Calculated properties

## tetragonal IrNdSi3 (I4mm)
r²SCAN results
superconducting gap without 4f moments: 0.11 meV
London penetration depth without 4f moments: 58 nm
coherence length without 4f moments: 870 nm
Sommerfeld coefficient with phonon enhancement: 4.7 mJ/(K² mol of formula units)
states of both spins at Fermi level: 0.27 per eV per atom
plasma energy: 4.1 eV